Calculations on Nowotny–Juza LiCdP with r2SCAN+rVV10 yield a conventional cell volume (Z = 4) of 223.4 Å³.
Calculations on Li2RhSb (F-43m) with r2SCAN-L yield a conventional cell volume (16 atoms) of 243.9 Å³.
Calculations on SrCa₂Ga (Pnma, #62) with r²SCAN yield a unit cell volume (16 atoms) of 573.3 Å³.
With GGA-PBE, we obtain for NbLi (Pm3̄m, #221) a unit cell volume of 30.82 Å³ and a number of atoms in the cell of 2.
With GGA-PBE, we obtain for BaSrRuSnO₆ (I4̄, #82) a volume of the conventional unit cell of 273.6 Å³ and a number of formula units Z of 2.
With rev-vdW-DF2, we obtain for B2 NiAl (Pm-3m) a unit-cell volume of 23.85 Å³ and a number of atoms in the cell of 2.
Calculations on BiScO3 (R3m) with GGA-PBEsol yield a volume of the unit cell (hexagonal axes) of 216.8 Å³, a number of formula units Z of 3 and a volume per atom of 14.46 Å³.
Calculations on Ga2SnVO4 (P3) with r2SCAN+U+rVV10 yield a volume of the unit cell (Z = 9) of 927.4 Å³.
With SevenNet-0 (machine-learned potential), we obtain for MgIn2S4 (Fd-3m) a cell volume V of 1288 Å³ and a number of atoms in the cell of 56.
With HSE06+D3, we obtain for TeAsBr (P2₁/m, #11) a unit-cell volume (Z = 2) of 178.4 Å³.
Calculations on BaLa₂In₂S₇ (Pbam, #55) with revPBE yield a unit cell volume (Z = 2) of 619.7 Å³.
Calculations on HfTiO₄ (P4̄2₁m, #113) with r²SCAN yield a volume of the conventional unit cell (12 atoms) of 137.0 Å³.
Calculations on HfTiS4 (P2/m) with HSE06+D3 yield a unit-cell volume of 254.7 Å³, a number of formula units Z of 2 and a volume per atom of 21.22 Å³.
Calculations on CTe2 (R-3m) with SevenNet-0+D3(BJ) (machine-learned potential) (remark: doubtful: it relaxed to a cell whose proportions differ from the given one's by over 8%) yield a unit cell volume (hexagonal axes, Z = 3) of 353.1 Å³.
Calculations on Ga₅AlNSb₅ (Cm, #8) with GGA-PBE yield a conventional cell volume of 635.7 Å³ and a number of formula units Z of 2.
Calculations on C3H6N8O6 (P-1) with HSE06+D3(BJ) yield a conventional cell volume of 466.3 Å³ and a number of formula units Z of 2.
Calculations on Pt₁₂AlSi₃ (P4/mmm, #123) with r²SCAN yield a unit cell volume of 234.4 Å³, a number of atoms in the cell of 16 and a volume per atom of 14.65 Å³.
With PET-OMat-S (machine-learned potential), we obtain for YTiN₂ (R3̄m, #166) a cell volume V (hexagonal axes, Z = 3) of 141.8 Å³.
Calculations on Zr₂V₃Pb₃Si (P6̄2m, #189) with GGA-PBE yield a unit cell volume of 356.9 Å³, a number of atoms in the cell of 18 and a volume per atom of 19.83 Å³.
With PET-OMAD-S+D3(BJ) (machine-learned potential), we obtain for B3 ZnO a cell volume (Z = 4) of 92.67 Å³.
Calculations on CsPbCl3 (I4/mcm) with GGA-PBEsol yield a unit cell volume (Z = 4) of 687.5 Å³.
Calculations on MnIr₃ (P6₃/mmc, #194) with r²SCAN (remark: not the ground state) yield a conventional cell volume (8 atoms) of 111.3 Å³.
Calculations on V₃W₂Mo₃ (Immm, #71) with r²SCAN yield a unit cell volume (16 atoms) of 236.0 Å³.
Calculations on Hf₂RuSb₂ (P4̄m2, #115) with r²SCAN yield a volume of the unit cell (Z = 1) of 114.1 Å³ and a volume per atom of 22.82 Å³.